Calculated properties

V3Mo2Cr2 (C2/m) by r²SCAN => density of states at the Fermi energy 0.78 per eV per atom
Co3BO7P (Cm) by HSE => computed band-gap energy 4.6 eV
ZnK2SiSe4 (Fddd) by r²SCAN+rVV10 shifted to the HSE06 gap => refractive index extrapolated to infinite wavelength 2.14, electronic contribution to the dielectric constant 4.56, refractive index at 589 nm 2.23, static electronic birefringence 0.121, birefringence (λ = 589 nm) 0.135, Abbe number (νd) 17
HgAg2GeTe2Se2 (C2) by the study of doping limits (r²SCAN, against HSE06's band edges) => upper limit of the Fermi level under n-type doping, measured down from the CBM -0.156 eV, p-type dopability limit above the valence band edge 0.13 eV